Computed values

Within r2SCAN meta-GGA, AgZn2O(BO3) (P21/c) is found to have a magnetic moment of 0.00 Bohr magnetons per atom.
Within SOGGA, Ni4Fe3Co (#123) (+3% shear, axes [100] and [001]) is found to have a magnetic moment of 1.48 Bohr magnetons per atom.
GdYCo4B4 (P4/mmm) was studied in r2SCAN meta-GGA (remark: the magnetic order is undecided), where its magnetic moment equals 0.00 Bohr magnetons per atom.
Li2BeSiS4 (I-4) was studied in r2SCAN meta-GGA, where its magnetic moment equals 0.00 Bohr magnetons per atom.
Within r2SCAN meta-GGA, HgBaCsF6 (#74) is found to have a magnetic moment of 0.00 Bohr magnetons per atom.
Within r2SCAN meta-GGA, Be3Ni2Si (#160) is found to have a magnetic moment of 0.00 Bohr magnetons per atom.
Pd3Ge4 (R-3m) was studied in r2SCAN meta-GGA, where its magnetic moment equals 0.00 Bohr magnetons per atom.
PuNp2K3Te6 (#12) was studied in r2SCAN+rVV10, where its magnetic moment equals 1.08 Bohr magnetons per atom.
Within r2SCAN meta-GGA, Zr11Co4Cu9 (Cmmm) is found to have a magnetic moment of 0.15 Bohr magnetons per atom.
Within r2SCAN meta-GGA, RhCo2Ta (#123) is found to have a magnetic moment of 0.45 Bohr magnetons per atom.
AuRbO2 (#63) was studied in r2SCAN meta-GGA, where its magnetic moment equals 0.00 Bohr magnetons per atom.
Within r2SCAN meta-GGA, YTiP2 (R-3m) is found to have a magnetic moment of 0.00 Bohr magnetons per atom.
IrNiSrAs2 (#119) was studied in r2SCAN meta-GGA, where its magnetic moment equals 0.20 Bohr magnetons per atom.
FeCs3O4 (#139) was studied in DFT-LDA, where its magnetic moment equals 0.60 Bohr magnetons per atom.
Within r2SCAN meta-GGA, Mg3Sr2S5 (#58) is found to have a magnetic moment of 0.00 Bohr magnetons per atom.
GaCuKF6 (#14) was studied in r2SCAN meta-GGA, where its magnetic moment equals 0.00 Bohr magnetons per atom.
Within r2SCAN meta-GGA, CoHfSc (#12) is found to have a magnetic moment of 0.00 Bohr magnetons per atom.
CuAg8F6 (#2) was studied in r2SCAN meta-GGA, where its magnetic moment equals 0.06 Bohr magnetons per atom.
Within r2SCAN meta-GGA, PtSc2Y (#63) is found to have a magnetic moment of 0.00 Bohr magnetons per atom.
Within DFT (PBEsol), PbVO2H (P4/mmm) (on the lattice of BaVO2H) is found to have a magnetic moment of 0.34 Bohr magnetons per atom.
Zr4FeCoAs2 (Pm) was studied in r2SCAN meta-GGA, where its magnetic moment equals 0.00 Bohr magnetons per atom.
Within r2SCAN meta-GGA, MnLaOSe2 (#12) is found to have a magnetic moment of 0.80 Bohr magnetons per atom.
Within HSE06 hybrid DFT, RhBiO3 (#161) is found to have a magnetic moment of 0.00 Bohr magnetons per atom.
Within r2SCAN meta-GGA, AlFe4Ti5 (#123) is found to have a magnetic moment of 0.18 Bohr magnetons per atom.
HgCrO4 (Cmcm) was studied in r2SCAN meta-GGA, where its magnetic moment equals 0.00 Bohr magnetons per atom.
Al4As3N (#215) was studied in r2SCAN meta-GGA, where its magnetic moment equals 0.00 Bohr magnetons per atom.
Within HSE06 hybrid DFT, ZnMg5O6 (#12) is found to have a magnetic moment of 0.00 Bohr magnetons per atom.
Within r2SCAN+U+rVV10, Co2MgRbBr8 (#2) is found to have a magnetic moment of 0.00 Bohr magnetons per atom.
CsRbGd2S4 (P-6m2) was studied in r2SCAN+rVV10, where its magnetic moment equals 0.00 Bohr magnetons per atom.
Cr2YCaO8 (#22) was studied in r2SCAN+U, where its magnetic moment equals 0.08 Bohr magnetons per atom.
Within r2SCAN+rVV10, WMo2O7 (P-1) (remark: the magnetic order is undecided) is found to have a magnetic moment of 0.00 Bohr magnetons per atom.
Within r2SCAN meta-GGA, Ni4Co2Zr (#139) is found to have a magnetic moment of 0.67 Bohr magnetons per atom.